Computed values

formula & symmetry & method & remark & result \\
\hline
CdFe$_2$Ti & P4/mmm & r²SCAN+rVV10 & doubtful & conventional cell volume (4 atoms) 59.65 Å³; volume per atom 14.91 Å³ \\
Hf$_5$Si$_3$B & P6$_3$/mcm & r²SCAN & - & volume of the unit cell (18 atoms) 300.6 Å³ \\
Zr$_2$SrBaO$_6$ & I-42m & rigid-ion Morse (force field) & - & conventional cell volume 290.4 Å³; number of atoms in the cell 20 \\
K$_{15}$N$_{16}$O$_{16}$BrF$_{32}$ & P1 & r²SCANh & - & unit cell volume (Z = 1) 1278 Å³ \\
CdZn3O4 & Amm2 & GGA-PBEsol & - & volume of the unit cell 215.3 Å³; number of formula units Z 2; volume per atom 13.46 Å³ \\
LaGe$_2$TaO$_8$ & I-4 & r²SCAN+D3(BJ)-ATM & - & volume of the conventional unit cell 269.9 Å³; number of atoms in the cell 24; volume per atom 11.25 Å³ \\
cuprite cuprous oxide & - & GGA-PBEsol & - & cell volume V 75.80 Å³; number of formula units Z 2 \\
Ag$_2$BeBr$_4$ & I-42m & rSCAN & - & unit cell volume 411.6 Å³; number of atoms in the cell 14 \\